* lithium strontium iron oxide (LiSr2Fe3O6) in Fmmm: PBE+U cell volume 1334 Å³, number of atoms in the cell 96, volume per atom 13.90 Å³
* intermetallic ZrRu2In in Fm-3m: DFT-r2SCAN cell volume (Z = 4) 268.3 Å³, volume per atom 16.77 Å³
* Zn3CdSn8 in Pm-3m: DFT-r2SCAN cell volume 310.1 Å³, number of atoms in the cell 12, volume per atom 25.84 Å³
* Sr2NiPoO6 in Fm-3m: DFT-HSE06 cell volume 527.6 Å³, number of atoms in the cell 40